DFT results

1. Rb₂CuCl₃ (space group No. 62): r2SCAN meta-GGA band gap E_g neglecting spin-orbit coupling (r2SCAN) 2.54 eV
2. Ba(NH₃)₂Br₂ (space group No. 166): r2SCAN meta-GGA band gap E_g neglecting spin-orbit coupling (r2SCAN) 5.00 eV
3. RbCuThS₃ (space group No. 63): r2SCAN meta-GGA band gap E_g neglecting spin-orbit coupling (r2SCAN) 2.26 eV
4. Cd₂PCl₂ (space group No. 14): r2SCAN meta-GGA band gap E_g neglecting spin-orbit coupling (r2SCAN) 1.84 eV
5. C₂₂H₃₄O₄ (space group No. 2): r2SCAN meta-GGA band gap E_g neglecting spin-orbit coupling (r2SCAN) 4.72 eV
6. Cs₆ZnS₄ (space group No. 186): r2SCAN meta-GGA band gap E_g neglecting spin-orbit coupling (r2SCAN) 2.12 eV
7. Ca₂ZnSi₂O₇ (space group No. 113): r2SCAN meta-GGA band gap E_g neglecting spin-orbit coupling (r2SCAN) 4.73 eV
8. LiGaTeS (space group No. 9): r2SCAN meta-GGA band gap E_g neglecting spin-orbit coupling (r2SCAN) 2.59 eV